Simulation summary

crystal; space group; functional; result
InZnCa; No. 189; PBEsol; "unit cell volume 208.7 Å³; number of formula units Z 3"
SnNiCu₂; No. 225; r²SCAN+rVV10; "unit cell volume 213.1 Å³; number of atoms in the cell 16"
HgCd2S2Se; R3m; HISS+SOC; unit cell volume (hexagonal axes, 18 atoms) 471.4 Å³
Nb₃V₂N₅; No. 187; PET-OMat-S (machine-learned potential); "unit cell volume 101.6 Å³; number of formula units Z 1"
TiNbSi₄; No. 12; SG4; "unit cell volume 169.4 Å³; number of atoms in the cell 12"
IrAl₂; No. 123; LDA; "unit cell volume 49.50 Å³; number of formula units Z 1"
BiBa₄Sb₃O₁₀; No. 1; PBEsol; unit cell volume (18 atoms) 319.7 Å³
Hf7SnO16; P1; r2SCAN; "unit cell volume 278.2 Å³; number of formula units Z 1"